Formula & Symmetry & Functional & Quadrupole coupling size (Be) [MHz] & Highest NQR line (Be) [MHz] & Field gradient Vzz (Ga) [×10²¹ V/m²] & Field gradient's asymmetry (Ga) & Quadrupole coupling size (Ga) [MHz] & Highest NQR line (Ga) [MHz] \\
\hline
KBeGaCl$_{4}$ & P2$_{1}$/m & r2SCAN+rVV10 & 0.083 & 0.046 & -1.62 & 0.79 & 6.70 & 3.68 \\